{"formula": "BaLa2Pt3Sn3", "sg": "R32", "xc": "PBEsol", "cell volume V (hexagonal axes) [Å³]": 683.1, "number of atoms in the cell": 27, "volume per atom [Å³]": 25.30}
{"formula": "Ni2SbTe", "sg": "P-6m2, hexagonal", "xc": "r²SCAN", "cell volume V (Z = 1) [Å³]": 70.84}
{"formula": "HfZr2S6", "sg": "Immm, orthorhombic", "xc": "PET-OMat-S (machine-learned potential)", "cell volume V (18 atoms) [Å³]": 366.4}
{"formula": "In3As2P", "sg": "Cmc2_1, orthorhombic", "xc": "PBEsol", "cell volume V (Z = 4) [Å³]": 654.0}